DFT-r2SCAN gives W2Ir3B5 in Imm2 a unit-cell volume (Z = 2) of 212.6 Å³ and a volume per atom of 10.63 Å³.

DFT-PBEsol gives Nb3Mo3RuIr in Pmm2 a volume of the conventional unit cell (Z = 1) of 126.4 Å³.

DFT-PBEsol predicts that Li2FeCuO4 in I-4m2 has a unit cell volume (16 atoms) of 134.5 Å³ and a volume per atom of 8.408 Å³.

DFT-PBE predicts that In4GaN2As3 in R3m has a volume of the unit cell (hexagonal axes) of 678.0 Å³ and a number of atoms in the cell of 30.

GFN1-xTB (tight binding) gives Ga4PAs3 in Cm a cell volume of 377.7 Å³ and a number of formula units Z of 2.

DFT-PBEsol predicts that HP3-SiS2 has a unit cell volume of 260.3 Å³, a number of atoms in the cell of 12 and a volume per atom of 21.69 Å³.

r²SCAN+SOC predicts that MgYAg2 in P4/mmm has a volume of the unit cell (Z = 1) of 84.31 Å³.

DFT-PBE gives Mg2Pt in I4/mcm a unit-cell volume (12 atoms) of 230.3 Å³.

optB88-vdW gives SnGeSe4 in P2/m a unit cell volume of 150.2 Å³ and a number of formula units Z of 1.

r²SCAN+rVV10 predicts that KYBe4N4 in P4/nbm has a unit cell volume of 232.0 Å³ and a number of formula units Z of 2.

r²SCAN+rVV10 gives MgAu7 in Fm-3m a volume of the conventional unit cell (32 atoms) of 549.4 Å³.

SevenNet-0 (machine-learned potential) gives MnFe2Al in F-43m (remark: not the ground state) a unit cell volume (Z = 4) of 197.5 Å³.

DFT-r2SCAN gives ZnWTeO6 in P21212 a unit cell volume (18 atoms) of 237.1 Å³ and a volume per atom of 13.17 Å³.

DFT-r2SCAN predicts that Cd2Y in Fd-3m has a volume of the conventional unit cell (Z = 8) of 573.1 Å³.

PET-OMat-S (machine-learned potential) predicts that orthorhombic CoSe2 in Pnnm has a unit cell volume of 103.9 Å³ and a number of formula units Z of 2.

DFT-r2SCAN predicts that W4O13 in P1 has a conventional cell volume (Z = 4) of 1081 Å³.

EAM (force field) predicts that A15 Zr3Au has a cell volume V of 183.9 Å³, a number of atoms in the cell of 8 and a volume per atom of 22.99 Å³.

DFT-r2SCAN predicts that PbSi4CGe4 in R3m has a unit cell volume (hexagonal axes, Z = 3) of 630.0 Å³.

r²SCAN+SOC gives TaSnSe2 in P-6m2 a unit-cell volume (4 atoms) of 94.71 Å³.

r²SCAN+rVV10 predicts that MgInO(PO4) in Pnma has a volume of the conventional unit cell of 378.2 Å³ and a number of formula units Z of 4.

DFT-PBE predicts that NaCuH2O2 in Pccm has a unit cell volume (Z = 2) of 117.7 Å³.

DFT-PBEsol gives Pb2C in I-4m2 a unit-cell volume (12 atoms) of 292.9 Å³.

DFT-r2SCAN gives W9Al2Si in P42/mmc a conventional cell volume of 364.1 Å³, a number of formula units Z of 2 and a volume per atom of 15.17 Å³.

DFT-r2SCAN gives Na2Mg(SO4)2 in P-3 a unit cell volume (Z = 1) of 170.4 Å³ and a volume per atom of 13.11 Å³.

r²SCAN+SOC gives CaPdCuZn in R3m a unit cell volume (hexagonal axes) of 233.7 Å³, a number of atoms in the cell of 12 and a volume per atom of 19.48 Å³.

Stillinger-Weber (force field) gives Cd2Zn3S3Se2 in R3m a conventional cell volume (hexagonal axes) of 682.3 Å³ and a number of atoms in the cell of 30.

SevenNet-0 (machine-learned potential) gives Ti4NbN5 in Immm a conventional cell volume (20 atoms) of 198.5 Å³.

r²SCAN+rVV10 gives Ba3PbTe4 in Pmmm a unit cell volume (Z = 1) of 328.1 Å³ and a volume per atom of 41.01 Å³.

DFT-r2SCAN predicts that HgZr2N2Se2 in P-3m1 has a volume of the conventional unit cell of 134.7 Å³ and a number of formula units Z of 1.

WC gives RbLiAg2Se2 in C2/m (remark: doubtful: it relaxed to a cell whose proportions differ from the given one's by over 8%) a unit-cell volume (12 atoms) of 352.0 Å³.

DFT-PBEsol predicts that half-Heusler ScRhTe has a volume of the unit cell (Z = 4) of 243.6 Å³.

rSCAN gives cubic double perovskite Ba2MgWO6 a volume of the conventional unit cell (40 atoms) of 535.4 Å³ and a volume per atom of 13.39 Å³.